DFT results

According to PET-OMat-S (machine-learned potential), PdFe (#123) has a volume of the unit cell of 82.27 Å³ and a number of atoms in the cell of 6.

At the r²SCAN+rVV10 level, γ-Ca2SiO4 (#62) shows a unit cell volume (28 atoms) of 380.0 Å³.

According to r²SCAN+U, KLi6WO6 (#166) has a cell volume (hexagonal axes) of 414.5 Å³ and a number of formula units Z of 3.

According to GGA-PBE, Fe2AlO4 spinel (Fd-3m) has a unit cell volume (56 atoms) of 581.0 Å³.

At the r²SCAN level, HfTi2N4 (C2/m) shows a conventional cell volume of 288.7 Å³ and a number of atoms in the cell of 28.

According to SevenNet-0 (machine-learned potential), GeSi2 (#8) has a conventional cell volume (Z = 8) of 516.5 Å³ and a volume per atom of 21.52 Å³.

According to r²SCAN+rVV10, K3TeCl (#62) has a conventional cell volume of 762.4 Å³, a number of atoms in the cell of 20 and a volume per atom of 38.12 Å³.

At the GGA-PBEsol level, CsTi2Sb2H (#123) shows a unit-cell volume of 143.8 Å³ and a number of formula units Z of 1.

At the HSE06 level, WTe3O12 (#2) shows a cell volume V (16 atoms) of 189.9 Å³.

At the r²SCAN level, GeSi3 (Cmcm) shows a conventional cell volume (16 atoms) of 331.0 Å³ and a volume per atom of 20.69 Å³.

According to LDA, zinc-blende SnGe has a cell volume of 221.1 Å³, a number of formula units Z of 4 and a volume per atom of 27.64 Å³.

According to r²SCAN+rVV10, Cs2LaPuS4 (#10) has a conventional cell volume of 250.1 Å³ and a number of atoms in the cell of 8.

According to r²SCAN, CaTeO3 (#186) has a volume of the conventional unit cell (10 atoms) of 189.4 Å³.

According to r²SCAN, W11Ru (#71) has a volume of the unit cell (Z = 2) of 379.2 Å³ and a volume per atom of 15.80 Å³.

According to MACE-MPA-0 (machine-learned potential), Nb3Ni2 (#139) has a unit cell volume (Z = 2) of 153.0 Å³.

According to r²SCAN, Zn4Pb2Se4TeS (Cm) has a unit cell volume of 669.9 Å³, a number of formula units Z of 2 and a volume per atom of 27.91 Å³.

According to vdW-DF-cx, Ca2PdAuP2 (P-6m2) has a cell volume of 120.3 Å³ and a number of formula units Z of 1.

At the GGA-PBEsol level, AgAu2InSb2 (#115) shows a cell volume V (Z = 1) of 139.5 Å³.

At the GGA-PBE level, ZrIn3N4 (#221) shows a conventional cell volume of 105.9 Å³, a number of formula units Z of 1 and a volume per atom of 13.24 Å³.

At the r²SCAN level, MgPb4Se4Te (#107) shows a unit-cell volume (Z = 2) of 586.6 Å³.

According to r²SCAN, Cu2AuZn2 (#127) has a cell volume V of 136.3 Å³ and a number of formula units Z of 2.

According to MS1, Cs2AgBr7 (I4/mmm) has a volume of the conventional unit cell (Z = 2) of 785.3 Å³ and a volume per atom of 39.26 Å³.

At the r²SCAN level, Cs2HfCl6 (Fm-3m) shows a unit cell volume (36 atoms) of 1154 Å³.

According to r²SCAN, Ag4AuIn (#65) has a cell volume of 216.4 Å³ and a number of atoms in the cell of 12.